rhombohedral Cl2 H1 K1 in R$\bar{3}$m, no. 166; r2SCAN+rVV10; unit cell volume (hexagonal axes): 358.1 Å³; number of atoms in the cell: 12
orthorhombic In1 N5 Y4 in Immm, no. 71; DFT (PBEsol); unit cell volume: 278.5 Å³; number of formula units Z: 2
tetragonal Ba1 O1 P2 Ti2 in P4/mmm, no. 123; DFT (r2SCAN); unit cell volume (6 atoms): 114.1 Å³; volume per atom: 19.02 Å³
monoclinic Eu1 Mg3 Mo6 O16 in Pm, no. 6; r2SCAN+U; unit cell volume (52 atoms): 611.0 Å³
tetragonal S1 Si2 Te1 Zr2 in P4mm, no. 99; DFT (r2SCAN); unit cell volume: 119.4 Å³; number of atoms in the cell: 6
tetragonal In1 Pb1 Pd6 in P4/mmm, no. 123; DFT (LDA); unit cell volume (Z = 1): 125.4 Å³
orthorhombic Cs2 Ga1 Na1 P2 in Ibam, no. 72; rev-vdW-DF2; unit cell volume: 693.4 Å³; number of formula units Z: 4
BAs3N in P-3; DFT (r2SCAN); unit cell volume (Z = 14): 1279 Å³
tetragonal Cu1 Rh1 in P4mm, no. 99; vdW-DF; unit cell volume: 83.03 Å³; number of atoms in the cell: 6
cubic C1 In4 N3 in Pm$\bar{3}$m, no. 221; PET-OMat-S (machine-learned potential); unit cell volume: 106.4 Å³; number of atoms in the cell: 8
TlCuO in Cmcm; DFT (PBEsol); unit cell volume: 212.1 Å³; number of formula units Z: 4
cubic Ag1 Ca2 In1 in Fm$\bar{3}$m, no. 225; DFT (r2SCAN); unit cell volume: 428.3 Å³; number of formula units Z: 4; volume per atom: 26.77 Å³